Computed values

PBEsol run on PbNa₂GeTe₂Se₂ (space group Fmm2, no. 42) finished: volume of the conventional unit cell (32 atoms) = 868.5 Å³
r2SCAN run on Nb₂TiO₃ (space group P4/mmm, no. 123) finished: volume of the conventional unit cell (Z = 1) = 72.30 Å³
r2SCAN+rVV10 run on Zn₂SiO₃Se (space group Pbcm, no. 57) finished: volume of the conventional unit cell = 426.4 Å³, number of formula units Z = 4, volume per atom = 15.23 Å³
PET-OMat-S (machine-learned potential) run on PtNi₂IrSc₂ (space group C2/m, no. 12) finished: volume of the conventional unit cell = 184.9 Å³, number of atoms in the cell = 12
PBEsol run on AlNi₆Mn (space group P4/mmm, no. 123) finished: volume of the conventional unit cell = 86.40 Å³, number of atoms in the cell = 8, volume per atom = 10.80 Å³
PBEsol run on NiFe (space group R3̄m, no. 166) finished: volume of the conventional unit cell (hexagonal axes) = 64.69 Å³, number of formula units Z = 3
r2SCAN+rVV10 run on Sn3S2Te4 (space group P3m1) finished: volume of the conventional unit cell (Z = 1) = 263.9 Å³
PBEsol run on Ga₃Ca₄LiN₆ (space group Im3̄m, no. 229) finished: volume of the conventional unit cell = 437.6 Å³, number of formula units Z = 2